First-principles data

According to r²SCAN+U, lithium hypomanganate [Pmn21] has an energy above hull (E_hull) of 60 meV atom⁻¹ and a ρ of 2.81 g/cm3.
According to r²SCAN+U, FeO7RbSe2 [R-3m] has an energy above hull (E_hull) of 0.0 meV atom⁻¹ and a ρ of 3.90 g/cm3.
At the r²SCAN level, ClCs8Ga11 [R-3c] shows an energy above hull (E_hull) of 0.0 meV atom⁻¹, a cohesive energy of 2.34 eV atom⁻¹ and a ρ of 4.21 g/cm3.
At the r²SCAN+rVV10 level, K2P3 [Fddd] shows an energy above hull (E_hull) of 0.0 meV atom⁻¹, a cohesive energy of 3.06 eV atom⁻¹ and a ρ of 2.03 g/cm3.
According to r²SCAN, Ca3CuIrO6 [C2/c] has an energy above hull (E_hull) of 38 meV atom⁻¹, a cohesive energy of 5.27 eV atom⁻¹, a ρ of 5.81 g/cm3, a formation energy per atom including spin-orbit coupling of -2.160 eV atom⁻¹ and a binding energy per atom relative to free atoms (SOC included) of 5.21 eV atom⁻¹.
According to r²SCAN+rVV10, TlSb(CO3)2 [C2/c] has an energy above hull (E_hull) of 37 meV atom⁻¹, a cohesive energy of 5.09 eV atom⁻¹, a ρ of 5.14 g/cm3 and a formation energy per atom including spin-orbit coupling of -1.303 eV atom⁻¹.
At the r²SCAN+rVV10 level, CrCu2S4 [I-42m] shows an energy above hull (E_hull) of 146 meV atom⁻¹, a cohesive energy of 3.91 eV atom⁻¹ and a ρ of 3.77 g/cm3.
At the r²SCAN level, BaIn2O4 [Pnma] shows an energy above hull (E_hull) of 0.0 meV atom⁻¹, a cohesive energy of 4.77 eV atom⁻¹ and a ρ of 7.20 g/cm3.
According to r²SCAN, Al2Fe2HfRh2Ti [P-4m2] has an energy above hull (E_hull) of 38 meV atom⁻¹, a cohesive energy of 5.49 eV atom⁻¹, a ρ of 9.07 g/cm3 and a formation energy per atom including spin-orbit coupling of -0.692 eV atom⁻¹.
At the r²SCAN+U level, F7InMnZr [Cmcm] shows an energy above hull (E_hull) of 12 meV atom⁻¹ and a ρ of 4.32 g/cm3.
According to r²SCAN+rVV10, I3K7O2 [Cmmm] has an energy above hull (E_hull) of 14 meV atom⁻¹, a cohesive energy of 2.85 eV atom⁻¹, a ρ of 3.06 g/cm3 and a formation energy per atom including spin-orbit coupling of -1.469 eV atom⁻¹.
At the r²SCAN level, CF2O3RaZn [P63/m] shows an energy above hull (E_hull) of 0.0 meV atom⁻¹, a cohesive energy of 5.15 eV atom⁻¹, a ρ of 6.13 g/cm3 and a formation energy per atom including spin-orbit coupling of -2.548 eV atom⁻¹.
According to r²SCAN, AuCsI4O12 [P-1] has an energy above hull (E_hull) of 0.0 meV atom⁻¹, a cohesive energy of 2.86 eV atom⁻¹, a ρ of 5.48 g/cm3 and a formation energy per atom including spin-orbit coupling of -0.451 eV atom⁻¹.
At the r²SCAN+U level, Mn2O6SnTl [P1] shows an energy above hull (E_hull) of 95 meV atom⁻¹, a ρ of 7.26 g/cm3 and a formation energy per atom including spin-orbit coupling of -1.675 eV atom⁻¹.
According to r²SCAN+rVV10, Ba2GdInSe5 [Cmc21] has an energy above hull (E_hull) of 0.0 meV atom⁻¹, a cohesive energy of 4.69 eV atom⁻¹ and a ρ of 5.81 g/cm3.
According to r²SCAN, O9P3Sb [C2221] has an energy above hull (E_hull) of 9 meV atom⁻¹, a cohesive energy of 5.03 eV atom⁻¹, a ρ of 3.45 g/cm3 and a formation energy per atom including spin-orbit coupling of -2.086 eV atom⁻¹.
According to r²SCAN+rVV10, FrS3 [P-1] has an energy above hull (E_hull) of 0.0 meV atom⁻¹, a ρ of 4.21 g/cm3 and a formation energy per atom including spin-orbit coupling of -0.655 eV atom⁻¹.
At the r²SCAN level, F12RuTl2Zn3 [R-3m] shows an energy above hull (E_hull) of 45 meV atom⁻¹, a cohesive energy of 3.70 eV atom⁻¹, a ρ of 5.48 g/cm3 and a formation energy per atom including spin-orbit coupling of -2.262 eV atom⁻¹.
At the r²SCAN level, La3AlVS7 [P63] shows an energy above hull (E_hull) of 0.0 meV atom⁻¹, a cohesive energy of 5.51 eV atom⁻¹ and a ρ of 4.33 g/cm3.
At the r²SCAN+U+rVV10 level, Br6CdRbV [C2] shows an energy above hull (E_hull) of 48 meV atom⁻¹ and a ρ of 3.96 g/cm3.
According to r²SCAN+rVV10, Br7Cd2Rb2Tl [I4/mmm] has an energy above hull (E_hull) of 52 meV atom⁻¹, a cohesive energy of 2.75 eV atom⁻¹, a ρ of 4.75 g/cm3 and a formation energy per atom including spin-orbit coupling of -1.306 eV atom⁻¹.
At the r²SCAN+rVV10 level, Rb2Na2ThTe4 [C2/m] shows an energy above hull (E_hull) of 38 meV atom⁻¹, a cohesive energy of 3.56 eV atom⁻¹, a ρ of 4.77 g/cm3 and a formation energy per atom including spin-orbit coupling of -1.300 eV atom⁻¹.
At the r²SCAN level, CaF6HgK2 [P21/c] shows an energy above hull (E_hull) of 18 meV atom⁻¹, a cohesive energy of 3.89 eV atom⁻¹, a ρ of 4.26 g/cm3 and a formation energy per atom including spin-orbit coupling of -2.935 eV atom⁻¹.
At the r²SCAN+rVV10 level, AgCl5I [P-1] shows an energy above hull (E_hull) of 40 meV atom⁻¹, a cohesive energy of 2.01 eV atom⁻¹, a ρ of 3.25 g/cm3 and a formation energy per atom including spin-orbit coupling of -0.411 eV atom⁻¹.
According to r²SCAN+U, FeGaO6Te [P-31c] has an energy above hull (E_hull) of 71 meV atom⁻¹, a ρ of 6.09 g/cm3 and a formation energy per atom including spin-orbit coupling of -1.561 eV atom⁻¹.
At the r²SCAN+rVV10 level, TlIn4Cl5 [I4/m] shows an energy above hull (E_hull) of 92 meV atom⁻¹, a cohesive energy of 2.92 eV atom⁻¹, a ρ of 4.41 g/cm3 and a formation energy per atom including spin-orbit coupling of -0.942 eV atom⁻¹.
At the r²SCAN+rVV10 level, ordered Ba0.5Ca0.5S [P4/nmm] shows an energy above hull (E_hull) of 90 meV atom⁻¹, a cohesive energy of 5.03 eV atom⁻¹ and a ρ of 3.56 g/cm3.
At the r²SCAN+U+rVV10 level, Cl7Mn2Rb2Tl [I4/mmm] shows an energy above hull (E_hull) of 8 meV atom⁻¹, a ρ of 3.75 g/cm3 and a formation energy per atom including spin-orbit coupling of -1.779 eV atom⁻¹.
At the r²SCAN level, GdSc3(BO3)4 [R32] shows an energy above hull (E_hull) of 8 meV atom⁻¹, a cohesive energy of 7.02 eV atom⁻¹ and a ρ of 4.03 g/cm3.
At the r²SCAN+U level, F6K2MoNa [Fm-3m] shows an energy above hull (E_hull) of 8 meV atom⁻¹ and a ρ of 3.37 g/cm3. Experimentally, it has a density of 3.2 g/cm³ (elpasolite, powder).
According to r²SCAN+rVV10, NaPbNpCl6 [P-31c] has an energy above hull (E_hull) of 86 meV atom⁻¹, a cohesive energy of 3.90 eV atom⁻¹, a ρ of 4.27 g/cm3 and a formation energy per atom including spin-orbit coupling of -1.922 eV atom⁻¹.
At the r²SCAN+rVV10 level, Ca6Sb2AsP [P21/c] shows an energy above hull (E_hull) of 13 meV atom⁻¹, a cohesive energy of 3.83 eV atom⁻¹, a ρ of 3.16 g/cm3 and a formation energy per atom including spin-orbit coupling of -1.282 eV atom⁻¹.